C11b MoGe2 | PBEsol | unit cell volume: 88.99 Å³ | number of atoms in the cell: 6
ZnSnP2 (Fdd2) | PBEsol | unit cell volume: 713.6 Å³ | number of atoms in the cell: 32
rhombohedral KAg(CN)2 (R-3, No. 148) | r²SCAN | unit cell volume (hexagonal axes): 1218 Å³ | number of atoms in the cell: 54
Na2Au3Tl2 (P6/mmm) | r²SCAN | unit cell volume: 161.5 Å³ | number of atoms in the cell: 7
monoclinic Sr2Au3Ag (Cm, No. 8) | r²SCAN | unit cell volume: 298.0 Å³ | number of atoms in the cell: 12
tetragonal V4Fe5Al (P4/mmm, No. 123) | PET-OMat-S (machine-learned potential) | unit cell volume: 118.3 Å³ | number of atoms in the cell: 10
hexagonal Be4TiN4 (P63mc, No. 186) | PBE | unit cell volume: 140.4 Å³ | number of formula units Z: 2
Mg6GaAl (P4/mmm) | PBEsol | unit cell volume: 162.7 Å³ | number of atoms in the cell: 8